Computed values

crystal & symmetry & method & remark & result \\
\hline
H2TeNF5 & P21 & PET-OMAD-S+D3(BJ) (machine-learned potential) & - & unit cell volume (18 atoms) 228.1 Å³ \\
BiTeS2 & C2 & r²SCAN+D3(BJ) & - & unit cell volume 479.3 Å³; number of formula units Z 4 \\
BiBaO$_{2}$I & #63 & r²SCAN & - & unit cell volume 511.6 Å³; number of formula units Z 4 \\
InTi$_{2}$Hf$_{2}$ & #71 & r²SCAN & - & unit cell volume (Z = 2) 200.8 Å³; volume per atom 20.08 Å³ \\
PdCuSr$_{2}$Ba$_{2}$O$_{4}$Se$_{2}$ & #119 & r²SCAN & - & unit cell volume (24 atoms) 469.2 Å³ \\
2H-tungsten disulphide & - & r²SCAN+rVV10 & - & unit cell volume (6 atoms) 110.0 Å³; volume per atom 18.34 Å³ \\
V2MoO6 & P42/mnm & MACE-MPA-0 (machine-learned potential) & doubtful: it relaxed to a cell whose proportions differ from the given one's by over 8% & unit cell volume (Z = 2) 197.2 Å³; volume per atom 10.96 Å³ \\
Bi$_{4}$Sn$_{2}$Cu$_{2}$Sr & #1 & r²SCAN & - & unit cell volume 2151 Å³; number of formula units Z 8 \\
Pb$_{2}$Cd$_{3}$Hg & #166 & r²SCAN & - & unit cell volume (hexagonal axes) 457.2 Å³; number of formula units Z 3; volume per atom 25.40 Å³ \\
monoclinic indium monoselenide & #12 & PBEsol+D3 & - & unit cell volume 200.9 Å³; number of formula units Z 4 \\
SbGa$_{3}$P$_{2}$As$_{2}$ & #160 & r²SCAN & - & unit cell volume (hexagonal axes) 571.5 Å³; number of formula units Z 3; volume per atom 23.81 Å³ \\
GaNi$_{5}$Si & #123 & r²SCAN & - & unit cell volume (Z = 1) 80.71 Å³ \\
Zn$_{4}$Cd$_{8}$Se$_{3}$S$_{5}$Te$_{4}$ & #1 & PET-MAD-S 1.6 (machine-learned potential) & - & unit cell volume 651.3 Å³; number of atoms in the cell 24 \\
TlCuMnO2 & Pnma & PBE+U & - & unit cell volume 336.8 Å³; number of atoms in the cell 20 \\
Ag$_{8}$O$_{3}$ & #164 & r²SCAN & - & unit cell volume (Z = 1) 165.1 Å³; volume per atom 15.01 Å³ \\
Ta4Nb2Mo3W3 & I4/mmm & HSE06 & - & unit cell volume 398.3 Å³; number of formula units Z 2; volume per atom 16.60 Å³ \\
ordered Mg$_{0.5}$Zn$_{0.5}$O & #166 & PET-OMAD-S+D3(BJ) (machine-learned potential) & - & unit cell volume (hexagonal axes, 24 atoms) 223.9 Å³ \\
CdZn$_{2}$O$_{3}$ & #36 & SevenNet-0+D3(BJ) (machine-learned potential) & - & unit cell volume (Z = 4) 323.2 Å³ \\
ordered Ba$_{0.5}$Sr$_{0.5}$MgAg & #65 & PBEsol & - & unit cell volume (24 atoms) 691.8 Å³ \\
Al$_{3}$InN$_{2}$P$_{2}$ & #156 & MS0 & - & unit cell volume 132.9 Å³; number of formula units Z 1; volume per atom 16.61 Å³ \\
Hg$_{3}$MgTeSe$_{3}$ & #8 & LDA & - & unit cell volume 463.9 Å³; number of formula units Z 2 \\
Al$_{6}$Fe$_{6}$Sc & #71 & r²SCAN & - & unit cell volume (26 atoms) 356.7 Å³; volume per atom 13.72 Å³ \\
Zn$_{2}$Mg$_{5}$Ca & #71 & PET-OMat-S (machine-learned potential) & doubtful: it relaxed to a cell whose proportions differ from the given one's by over 8% & unit cell volume (16 atoms) 367.8 Å³ \\
BiVO4 & Pmn21 & PBE & - & unit cell volume 210.5 Å³; number of formula units Z 2 \\
AuCsC$_{2}$ & #123 & HSE06 & - & unit cell volume (Z = 1) 122.1 Å³; volume per atom 30.52 Å³ \\
cesium tetrafluoromanganate(II) (Cs$_{2}$MnF$_{4}$) & #139 & r²SCAN & - & unit cell volume (14 atoms) 275.1 Å³ \\
InHf$_{3}$N & #221 & r²SCAN & - & unit cell volume 88.25 Å³; number of atoms in the cell 5 \\
BiSnSbS$_{4}$ & #160 & rVV10 & - & unit cell volume (hexagonal axes, 21 atoms) 543.7 Å³; volume per atom 25.89 Å³ \\
Hg3TeO6 & Ia-3 & r²SCAN & - & unit cell volume 2504 Å³; number of formula units Z 16 \\
tetragonal zirconium dioxide & - & PBEsol+U & - & unit cell volume 66.47 Å³; number of atoms in the cell 6; volume per atom 11.08 Å³ \\
InRh & #194 & HSE06 & - & unit cell volume (Z = 2) 75.14 Å³ \\
Ni3Bi2Te2 & C2/m & PBEsol & - & unit cell volume (14 atoms) 282.2 Å³; volume per atom 20.16 Å³ \\